Simulation summary

With DFT (PBEsol), we obtain for PdZrGe (Pnma, No. 62) a unit cell volume (Z = 4) of 200.8 Å³. With DFT (PBEsol), we obtain for InAgAu₂Sb (P3m1, No. 156) a unit cell volume (Z = 1) of 109.6 Å³. With DFT (PBEsol), we obtain for AlGaInSb₃ (I4mm, No. 107) a unit cell volume of 318.6 Å³ and a number of formula units Z of 2. Calculations on Mn₅Sc₂ (P1, No. 1) with DFT (r2SCAN) yield a unit cell volume of 714.4 Å³, a number of formula units Z of 6 and a volume per atom of 17.01 Å³. With r²SCAN+SOC, we obtain for Ga₃RuCa₂ (R3̄m, No. 166) a unit cell volume (hexagonal axes, 18 atoms) of 339.9 Å³ and a volume per atom of 18.89 Å³. Calculations on Y₂Sr₉O₁₂ (Cmmm, No. 65) with r²SCAN+rVV10 yield a unit cell volume of 784.8 Å³ and a number of atoms in the cell of 46. With r²SCAN+rVV10, we obtain for Be₂CaAs₂ (P3̄m1, No. 164) a unit cell volume (Z = 1) of 87.45 Å³. With DFT (r2SCAN), we obtain for Sm3Ni2B2N3 (I4/mmm) a unit cell volume of 256.0 Å³ and a number of atoms in the cell of 20.